Free carriers (electrons) in 1:2 ordered perovskite barium magnesium niobate was studied in r²SCAN with spin–orbit coupling, where its 900 K Seebeck coefficient when doped to 1e+18 carriers per cubic centimeter equals -770 μV K⁻¹, its 900 K Seebeck coefficient when doped to 1e+19 carriers per cubic centimeter equals -572 μV K⁻¹, its 900 K Seebeck coefficient when doped to 1e+20 carriers per cubic centimeter equals -377 μV K⁻¹ and its 900 K Seebeck coefficient when doped to 1e+21 carriers per cubic centimeter equals -191 μV K⁻¹.
Within HSE06 with spin–orbit coupling, holes in CaBe2P2 (P-3m1) is found to have a 900 K Seebeck coefficient when doped to 1e+18 carriers per cubic centimeter of 589 μV K⁻¹, a 900 K Seebeck coefficient when doped to 1e+19 carriers per cubic centimeter of 394 μV K⁻¹, a 900 K Seebeck coefficient when doped to 1e+20 carriers per cubic centimeter of 206 μV K⁻¹ and a 900 K Seebeck coefficient when doped to 1e+21 carriers per cubic centimeter of 79 μV K⁻¹.
Within r²SCAN with spin–orbit coupling, holes in AgCd2InS4 (I-42m) (remark: The undoped crystal's own electrons and holes change the coefficient by 10 μV/K or more up to 10¹⁸ per cm³ at 900 K, and the second set's often at heavier doping and lower temperature too. Those values hang on the gap, and on giving electrons and holes the same relaxation time. r2SCAN usually makes a gap too narrow. HSE06 gives these bands a gap of 1.77 eV) is found to have a 900 K Seebeck coefficient when doped to 1e+18 carriers per cubic centimeter of 729 μV K⁻¹, a 900 K Seebeck coefficient when doped to 1e+19 carriers per cubic centimeter of 550 μV K⁻¹, a 900 K Seebeck coefficient when doped to 1e+20 carriers per cubic centimeter of 355 μV K⁻¹ and a 900 K Seebeck coefficient when doped to 1e+21 carriers per cubic centimeter of 175 μV K⁻¹.
Hole carriers in monoclinic La2PdS3 (C2/c) was studied in r²SCAN with spin–orbit coupling, where its 900 K Seebeck coefficient when doped to 1e+18 carriers per cubic centimeter equals 692 μV K⁻¹, its 900 K Seebeck coefficient when doped to 1e+19 carriers per cubic centimeter equals 499 μV K⁻¹, its 900 K Seebeck coefficient when doped to 1e+20 carriers per cubic centimeter equals 301 μV K⁻¹ and its 900 K Seebeck coefficient when doped to 1e+21 carriers per cubic centimeter equals 106 μV K⁻¹.
Electrons in Ca4LaO(BO3)3 (Cm) was studied in r²SCAN with spin–orbit coupling, where its 900 K Seebeck coefficient when doped to 1e+18 carriers per cubic centimeter equals -682 μV K⁻¹, its 900 K Seebeck coefficient when doped to 1e+19 carriers per cubic centimeter equals -484 μV K⁻¹, its 900 K Seebeck coefficient when doped to 1e+20 carriers per cubic centimeter equals -287 μV K⁻¹ and its 900 K Seebeck coefficient when doped to 1e+21 carriers per cubic centimeter equals -96 μV K⁻¹.
Within HSE06 with spin–orbit coupling, hole carriers in monoclinic CuO3Ta (C2/m) (remark: The holes are so heavy that they may hop rather than move in bands, which the calculation assumes) is found to have a 900 K Seebeck coefficient when doped to 1e+18 carriers per cubic centimeter of 839 μV K⁻¹, a 900 K Seebeck coefficient when doped to 1e+19 carriers per cubic centimeter of 641 μV K⁻¹, a 900 K Seebeck coefficient when doped to 1e+20 carriers per cubic centimeter of 442 μV K⁻¹ and a 900 K Seebeck coefficient when doped to 1e+21 carriers per cubic centimeter of 244 μV K⁻¹.
Within r²SCAN with spin–orbit coupling, hole carriers in monoclinic Ca5SnTe6 (C2/m) is found to have a 900 K Seebeck coefficient when doped to 1e+18 carriers per cubic centimeter of 754 μV K⁻¹, a 900 K Seebeck coefficient when doped to 1e+19 carriers per cubic centimeter of 556 μV K⁻¹, a 900 K Seebeck coefficient when doped to 1e+20 carriers per cubic centimeter of 357 μV K⁻¹ and a 900 K Seebeck coefficient when doped to 1e+21 carriers per cubic centimeter of 158 μV K⁻¹.
Hole carriers in cubic AuInLi2 (F-43m) was studied in HSE06 with spin–orbit coupling, where its 900 K Seebeck coefficient when doped to 1e+18 carriers per cubic centimeter equals -1 μV K⁻¹, its 900 K Seebeck coefficient when doped to 1e+19 carriers per cubic centimeter equals -1 μV K⁻¹, its 900 K Seebeck coefficient when doped to 1e+20 carriers per cubic centimeter equals -1 μV K⁻¹ and its 900 K Seebeck coefficient when doped to 1e+21 carriers per cubic centimeter equals -1 μV K⁻¹.
Within HSE06 with spin–orbit coupling, free carriers (electrons) in monoclinic Ag3RbS2 (C2/m) is found to have a 900 K Seebeck coefficient when doped to 1e+19 carriers per cubic centimeter of -285 μV K⁻¹ and a 900 K Seebeck coefficient when doped to 1e+20 carriers per cubic centimeter of -120 μV K⁻¹.
Within r²SCAN with spin–orbit coupling, free carriers (electrons) in tetragonal AgIn5Te8 (P-42m) (remark: The undoped crystal's own electrons and holes change the coefficient by 10 μV/K or more up to 10¹⁸ per cm³ at 900 K, and the second set's often at heavier doping and lower temperature too. Those values hang on the gap, and on giving electrons and holes the same relaxation time. r2SCAN usually makes a gap too narrow. HSE06 gives these bands a gap of 0.90 eV) is found to have a 900 K Seebeck coefficient when doped to 1e+18 carriers per cubic centimeter of -354 μV K⁻¹, a 900 K Seebeck coefficient when doped to 1e+19 carriers per cubic centimeter of -328 μV K⁻¹, a 900 K Seebeck coefficient when doped to 1e+20 carriers per cubic centimeter of -191 μV K⁻¹ and a 900 K Seebeck coefficient when doped to 1e+21 carriers per cubic centimeter of -92 μV K⁻¹.
Free carriers (electrons) in orthorhombic BaPtS2 (Cmcm) was studied in r²SCAN with spin–orbit coupling (remark: The undoped crystal's own electrons and holes change the coefficient by 10 μV/K or more up to 10¹⁸ per cm³ at 300 K, up to 10²⁰ at 600 K and up to 10²⁰ at 900 K, and the second set's often at heavier doping and lower temperature too. Those values hang on the gap, and on giving electrons and holes the same relaxation time. r2SCAN usually makes a gap too narrow. HSE06 gives these bands a gap of 0.92 eV), where its 900 K Seebeck coefficient when doped to 1e+18 carriers per cubic centimeter equals -34 μV K⁻¹, its 900 K Seebeck coefficient when doped to 1e+19 carriers per cubic centimeter equals -47 μV K⁻¹, its 900 K Seebeck coefficient when doped to 1e+20 carriers per cubic centimeter equals -146 μV K⁻¹ and its 900 K Seebeck coefficient when doped to 1e+21 carriers per cubic centimeter equals -140 μV K⁻¹.
Within HSE06 with spin–orbit coupling, holes in LaNbO4 (P2/c) is found to have a 900 K Seebeck coefficient when doped to 1e+18 carriers per cubic centimeter of 792 μV K⁻¹, a 900 K Seebeck coefficient when doped to 1e+19 carriers per cubic centimeter of 594 μV K⁻¹, a 900 K Seebeck coefficient when doped to 1e+20 carriers per cubic centimeter of 397 μV K⁻¹ and a 900 K Seebeck coefficient when doped to 1e+21 carriers per cubic centimeter of 209 μV K⁻¹.
Within r²SCAN with spin–orbit coupling, hole carriers in rhombohedral rubidium hexafluorobromate (R-3m) (remark: The holes are so heavy that they may hop rather than move in bands, which the calculation assumes) is found to have a 900 K Seebeck coefficient when doped to 1e+18 carriers per cubic centimeter of 838 μV K⁻¹, a 900 K Seebeck coefficient when doped to 1e+19 carriers per cubic centimeter of 639 μV K⁻¹, a 900 K Seebeck coefficient when doped to 1e+20 carriers per cubic centimeter of 441 μV K⁻¹ and a 900 K Seebeck coefficient when doped to 1e+21 carriers per cubic centimeter of 240 μV K⁻¹.
Within r²SCAN with spin–orbit coupling, hole carriers in monoclinic O9ScV3 (C2/c) (remark: The holes are so heavy that they may hop rather than move in bands, which the calculation assumes) is found to have a 900 K Seebeck coefficient when doped to 1e+18 carriers per cubic centimeter of 842 μV K⁻¹, a 900 K Seebeck coefficient when doped to 1e+19 carriers per cubic centimeter of 643 μV K⁻¹, a 900 K Seebeck coefficient when doped to 1e+20 carriers per cubic centimeter of 445 μV K⁻¹ and a 900 K Seebeck coefficient when doped to 1e+21 carriers per cubic centimeter of 246 μV K⁻¹.
Within r²SCAN with spin–orbit coupling, electrons in NbFeP (Pnma) (remark: The undoped crystal's own electrons and holes change the coefficient by 10 μV/K or more up to 10²¹ per cm³ at 300 K, up to 10²¹ at 600 K and up to 10²¹ at 900 K, and the second set's often at heavier doping and lower temperature too. Those values, of which some even have their sign reversed, hang on the overlap, and on giving electrons and holes the same relaxation time. r2SCAN can close a real gap) is found to have a 900 K Seebeck coefficient when doped to 1e+18 carriers per cubic centimeter of 1 μV K⁻¹, a 900 K Seebeck coefficient when doped to 1e+19 carriers per cubic centimeter of 1 μV K⁻¹, a 900 K Seebeck coefficient when doped to 1e+20 carriers per cubic centimeter of 1 μV K⁻¹ and a 900 K Seebeck coefficient when doped to 1e+21 carriers per cubic centimeter of -2 μV K⁻¹.
Within HSE06 with spin–orbit coupling, free carriers (electrons) in triclinic Mg2O7Ta2 (P-1) is found to have a 900 K Seebeck coefficient when doped to 1e+18 carriers per cubic centimeter of -768 μV K⁻¹, a 900 K Seebeck coefficient when doped to 1e+19 carriers per cubic centimeter of -569 μV K⁻¹, a 900 K Seebeck coefficient when doped to 1e+20 carriers per cubic centimeter of -372 μV K⁻¹ and a 900 K Seebeck coefficient when doped to 1e+21 carriers per cubic centimeter of -181 μV K⁻¹.
Within HSE06 with spin–orbit coupling, hole carriers in rhombohedral uranyl fluoride (R-3m) is found to have a 900 K Seebeck coefficient when doped to 1e+18 carriers per cubic centimeter of 800 μV K⁻¹, a 900 K Seebeck coefficient when doped to 1e+19 carriers per cubic centimeter of 602 μV K⁻¹, a 900 K Seebeck coefficient when doped to 1e+20 carriers per cubic centimeter of 404 μV K⁻¹ and a 900 K Seebeck coefficient when doped to 1e+21 carriers per cubic centimeter of 210 μV K⁻¹.
Free carriers (electrons) in monoclinic CuScSe3Sr (P21/m) was studied in HSE06 with spin–orbit coupling, where its 900 K Seebeck coefficient when doped to 1e+18 carriers per cubic centimeter equals -592 μV K⁻¹, its 900 K Seebeck coefficient when doped to 1e+19 carriers per cubic centimeter equals -396 μV K⁻¹, its 900 K Seebeck coefficient when doped to 1e+20 carriers per cubic centimeter equals -199 μV K⁻¹ and its 900 K Seebeck coefficient when doped to 1e+21 carriers per cubic centimeter equals -47 μV K⁻¹.
Within HSE06 with spin–orbit coupling, free carriers (electrons) in monoclinic HgO7P2Pd (C2/c) is found to have a 900 K Seebeck coefficient when doped to 1e+18 carriers per cubic centimeter of -738 μV K⁻¹, a 900 K Seebeck coefficient when doped to 1e+19 carriers per cubic centimeter of -540 μV K⁻¹, a 900 K Seebeck coefficient when doped to 1e+20 carriers per cubic centimeter of -342 μV K⁻¹ and a 900 K Seebeck coefficient when doped to 1e+21 carriers per cubic centimeter of -148 μV K⁻¹.
Within r²SCAN with spin–orbit coupling, free carriers (electrons) in cubic AgIn5S8 (F-43m) (remark: The undoped crystal's own electrons and holes change the coefficient by 10 μV/K or more up to 10¹⁸ per cm³ at 600 K and up to 10¹⁹ at 900 K, and the second set's often at heavier doping and lower temperature too. Those values hang on the gap, and on giving electrons and holes the same relaxation time. r2SCAN usually makes a gap too narrow. HSE06 gives these bands a gap of 0.95 eV) is found to have a 900 K Seebeck coefficient when doped to 1e+18 carriers per cubic centimeter of -173 μV K⁻¹, a 900 K Seebeck coefficient when doped to 1e+19 carriers per cubic centimeter of -164 μV K⁻¹ and a 900 K Seebeck coefficient when doped to 1e+20 carriers per cubic centimeter of -69 μV K⁻¹.
Hole carriers in rhombohedral F6NiSr (R-3m) was studied in r²SCAN+U with spin–orbit coupling, where its 900 K Seebeck coefficient when doped to 1e+18 carriers per cubic centimeter equals 842 μV K⁻¹, its 900 K Seebeck coefficient when doped to 1e+19 carriers per cubic centimeter equals 644 μV K⁻¹, its 900 K Seebeck coefficient when doped to 1e+20 carriers per cubic centimeter equals 446 μV K⁻¹ and its 900 K Seebeck coefficient when doped to 1e+21 carriers per cubic centimeter equals 254 μV K⁻¹.
Within HSE06 with spin–orbit coupling, hole carriers in monoclinic O5SrTeZn (C2/c) is found to have a 900 K Seebeck coefficient when doped to 1e+18 carriers per cubic centimeter of 842 μV K⁻¹, a 900 K Seebeck coefficient when doped to 1e+19 carriers per cubic centimeter of 643 μV K⁻¹, a 900 K Seebeck coefficient when doped to 1e+20 carriers per cubic centimeter of 445 μV K⁻¹ and a 900 K Seebeck coefficient when doped to 1e+21 carriers per cubic centimeter of 247 μV K⁻¹.
Free carriers (electrons) in monoclinic Cu2GeHgSSe3 (Cm) was studied in HSE06 with spin–orbit coupling, where its 900 K Seebeck coefficient when doped to 1e+18 carriers per cubic centimeter equals -293 μV K⁻¹, its 900 K Seebeck coefficient when doped to 1e+19 carriers per cubic centimeter equals -179 μV K⁻¹ and its 900 K Seebeck coefficient when doped to 1e+20 carriers per cubic centimeter equals -105 μV K⁻¹.
Hole carriers in cubic AlAs4In3 (P-43m) was studied in r²SCAN with spin–orbit coupling (remark: The undoped crystal's own electrons and holes change the coefficient by 10 μV/K or more up to 10¹⁸ per cm³ at 900 K, and the second set's often at heavier doping and lower temperature too. Those values hang on the gap, and on giving electrons and holes the same relaxation time. r2SCAN usually makes a gap too narrow. HSE06 gives these bands a gap of 0.93 eV), where its 900 K Seebeck coefficient when doped to 1e+18 carriers per cubic centimeter equals 306 μV K⁻¹, its 900 K Seebeck coefficient when doped to 1e+19 carriers per cubic centimeter equals 466 μV K⁻¹, its 900 K Seebeck coefficient when doped to 1e+20 carriers per cubic centimeter equals 280 μV K⁻¹ and its 900 K Seebeck coefficient when doped to 1e+21 carriers per cubic centimeter equals 125 μV K⁻¹.
Hole carriers in orthorhombic Cu2RbTaTe4 (Ama2) was studied in r²SCAN with spin–orbit coupling (remark: The undoped crystal's own electrons and holes change the coefficient by 10 μV/K or more up to 10¹⁸ per cm³ at 900 K, and the second set's often at heavier doping and lower temperature too. Those values hang on the gap, and on giving electrons and holes the same relaxation time. r2SCAN usually makes a gap too narrow. HSE06 gives these bands a gap of 1.70 eV), where its 900 K Seebeck coefficient when doped to 1e+18 carriers per cubic centimeter equals 675 μV K⁻¹, its 900 K Seebeck coefficient when doped to 1e+19 carriers per cubic centimeter equals 489 μV K⁻¹, its 900 K Seebeck coefficient when doped to 1e+20 carriers per cubic centimeter equals 294 μV K⁻¹ and its 900 K Seebeck coefficient when doped to 1e+21 carriers per cubic centimeter equals 116 μV K⁻¹.
Within HSE06 with spin–orbit coupling, holes in YZnPO (R-3m) is found to have a 900 K Seebeck coefficient when doped to 1e+18 carriers per cubic centimeter of 641 μV K⁻¹, a 900 K Seebeck coefficient when doped to 1e+19 carriers per cubic centimeter of 442 μV K⁻¹, a 900 K Seebeck coefficient when doped to 1e+20 carriers per cubic centimeter of 246 μV K⁻¹ and a 900 K Seebeck coefficient when doped to 1e+21 carriers per cubic centimeter of 67 μV K⁻¹.
Hole carriers in half-Heusler DyNiSb was studied in HSE06, where its 900 K Seebeck coefficient when doped to 1e+18 carriers per cubic centimeter equals 72 μV K⁻¹, its 900 K Seebeck coefficient when doped to 1e+19 carriers per cubic centimeter equals 197 μV K⁻¹, its 900 K Seebeck coefficient when doped to 1e+20 carriers per cubic centimeter equals 201 μV K⁻¹ and its 900 K Seebeck coefficient when doped to 1e+21 carriers per cubic centimeter equals 71 μV K⁻¹.
Within r²SCAN with spin–orbit coupling, free carriers (electrons) in monoclinic Ca7N9NbSi2 (P21/m) is found to have a 900 K Seebeck coefficient when doped to 1e+18 carriers per cubic centimeter of -623 μV K⁻¹, a 900 K Seebeck coefficient when doped to 1e+19 carriers per cubic centimeter of -425 μV K⁻¹, a 900 K Seebeck coefficient when doped to 1e+20 carriers per cubic centimeter of -232 μV K⁻¹ and a 900 K Seebeck coefficient when doped to 1e+21 carriers per cubic centimeter of -65 μV K⁻¹.
Within HSE06, hole carriers in hexagonal AuPrSn (P63mc) is found to have a 900 K Seebeck coefficient when doped to 1e+18 carriers per cubic centimeter of -16 μV K⁻¹, a 900 K Seebeck coefficient when doped to 1e+19 carriers per cubic centimeter of -15 μV K⁻¹ and a 900 K Seebeck coefficient when doped to 1e+20 carriers per cubic centimeter of -5 μV K⁻¹.
Electrons in Be2(BO3)(OH)·H2O (P1) was studied in r²SCAN with spin–orbit coupling, where its 900 K Seebeck coefficient when doped to 1e+18 carriers per cubic centimeter equals -558 μV K⁻¹, its 900 K Seebeck coefficient when doped to 1e+19 carriers per cubic centimeter equals -361 μV K⁻¹ and its 900 K Seebeck coefficient when doped to 1e+20 carriers per cubic centimeter equals -175 μV K⁻¹.
Free carriers (electrons) in orthorhombic Ba2S5ScY (Cmc21) was studied in r²SCAN with spin–orbit coupling, where its 900 K Seebeck coefficient when doped to 1e+18 carriers per cubic centimeter equals -589 μV K⁻¹, its 900 K Seebeck coefficient when doped to 1e+19 carriers per cubic centimeter equals -392 μV K⁻¹, its 900 K Seebeck coefficient when doped to 1e+20 carriers per cubic centimeter equals -207 μV K⁻¹ and its 900 K Seebeck coefficient when doped to 1e+21 carriers per cubic centimeter equals -79 μV K⁻¹.
Free carriers (electrons) in monoclinic selenium monosulfide (C2) was studied in HSE06 with spin–orbit coupling, where its 900 K Seebeck coefficient when doped to 1e+18 carriers per cubic centimeter equals -715 μV K⁻¹, its 900 K Seebeck coefficient when doped to 1e+19 carriers per cubic centimeter equals -517 μV K⁻¹, its 900 K Seebeck coefficient when doped to 1e+20 carriers per cubic centimeter equals -322 μV K⁻¹ and its 900 K Seebeck coefficient when doped to 1e+21 carriers per cubic centimeter equals -145 μV K⁻¹.